Computed values

Crystal, Space group, Theory, Result
orthorhombic Ba3Pt3Zn2, Cmcm, DFT (r2SCAN), mean Bader charge (Ba) 1.24 e; mean Bader charge (Pt) -1.29 e; mean Bader charge (Zn) 0.07 e
Rh6Zn5Ge, Cmmm, DFT (r2SCAN), mean Bader charge (Rh) -0.48 e; mean Bader charge (Zn) 0.48 e; mean Bader charge (Ge) 0.49 e
WMo11, Immm, DFT (r2SCAN), mean Bader charge (W) -0.18 e; mean Bader charge (Mo) 0.02 e
orthorhombic Ag3Au, Pmmn, DFT (r2SCAN), mean Bader charge (Ag) 0.12 e; mean Bader charge (Au) -0.36 e
monoclinic C8H6Br4, P21/c, r2SCAN+rVV10, mean Bader charge (C) -0.01 e; mean Bader charge (H) 0.10 e; mean Bader charge (Br) -0.11 e
Ta6MoCr, I4/mmm, DFT (r2SCAN), mean Bader charge (Ta) 0.14 e; mean Bader charge (Mo) -0.71 e; mean Bader charge (Cr) -0.13 e
orthorhombic YMgNi2, Amm2, DFT (r2SCAN), mean Bader charge (Y) 1.54 e; mean Bader charge (Mg) 1.47 e; mean Bader charge (Ni) -1.51 e
trigonal Ca2MgZn6, P-3m1, DFT (r2SCAN), mean Bader charge (Ca) 1.34 e; mean Bader charge (Mg) 1.27 e; mean Bader charge (Zn) -0.66 e
CaFeZrNbO7, Cc, r2SCAN+U, mean Bader charge (Ca) 1.63 e; mean Bader charge (Fe) 1.92 e; mean Bader charge (Zr) 2.69 e; mean Bader charge (Nb) 2.90 e; mean Bader charge (O) -1.30 e
tetragonal BaMgAlSn2, I-4m2, DFT (r2SCAN), mean Bader charge (Ba) 1.25 e; mean Bader charge (Mg) 1.50 e; mean Bader charge (Al) 0.52 e; mean Bader charge (Sn) -1.64 e
Co3Ga7, Im-3m, DFT (r2SCAN), mean Bader charge (Co) -0.54 e; mean Bader charge (Ga) 0.23 e
triclinic C23H14Br2O, P-1, r2SCAN+rVV10, mean Bader charge (C) 0.02 e; mean Bader charge (H) 0.07 e; mean Bader charge (O) -1.17 e; mean Bader charge (Br) -0.09 e